{"compound": "Sr₅Sb₃", "space_group": "No. 193", "method": "r²SCAN+rVV10", "percent change of axes for 1 percent of volume (a)": 0.21, "percent change of axes for 1 percent of volume (c)": 0.58}
{"compound": "Na2YCuF8", "space_group": "P-1", "method": "DFT-r2SCAN", "nearest neighbours (Cu–F) [Å]": 1.75, "nearest neighbours (Y–F) [Å]": 2.14, "nearest neighbours (Na–F) [Å]": 2.26}
{"compound": "ordered InP₀.₅As₀.₅", "space_group": "No. 115", "method": "PBEsol+D3(BJ)", "volume [Å³/atom]": 26}
{"compound": "2H-AuAlO2", "space_group": "P63/mmc", "system": "at 600 K", "method": "DFT-r2SCAN", "lattice thermal conductivity [W/(m K)]": 16, "isotopically pure lattice thermal conductivity [W/(m K)]": 16, "lattice thermal conductivity in 100 nm grains [W/(m K)]": 12, "lattice thermal diffusivity [mm²/s]": 4.6, "isochoric heat capacity [MJ/(m³ K)]": 3.42, "heat capacity weighted anharmonic linewidth percent of frequency": 2.0}
{"compound": "scheelite-type lanthanum arsenate", "system": "H interstitial defect", "method": "r²SCAN with HSE06 band edges", "emission width at 300 K (hole capture at charge -1) [eV]": 0.76}
{"compound": "B20 FeGe", "space_group": "P213", "system": "(110) surface, ending in Ge over Ge and Fe", "method": "DFT-r2SCAN", "moment within spheres of topmost atoms (Fe) [μB]": 2.68}
{"compound": "zinc silicon nitride", "space_group": "No. 156", "method": "GLLB-SC", "computed smallest direct gap [eV]": 1.977}
{"compound": "CuRh2O4", "space_group": "I41/amd", "method": "DFT-r2SCAN", "reflectance (450 nm) [%]": 30, "reflectance (550 nm) [%]": 29, "reflectance (633 nm) [%]": 30, "reflectance (650 nm) [%]": 30}
{"compound": "NbB(111)/InAs(110), coincidence cell 2", "method": "r²SCAN+rVV10", "shortest distance across [Å]": 2.04, "interface dipole [eV]": -0.288}
{"compound": "tetragonal LiMnO2", "space_group": "I41/amd", "method": "r²SCAN+U", "bulk over shear modulus": 1.56, "longitudinal sound speed [km/s]": 7.06, "transverse sound speed [km/s]": 4.15, "mean sound speed [km/s]": 4.60, "Debye temperature [K]": 652, "minimum lattice thermal conductivity [W/(m K)]": 1.9}
{"compound": "Ti₂O₃(0001)/SnSe₂(0001)", "method": "r²SCAN+rVV10", "shortest distance across [Å]": 2.32}
{"compound": "Li2PbMoCl8", "space_group": "P-1", "method": "r²SCAN+U+rVV10", "volume [Å³/atom]": 25}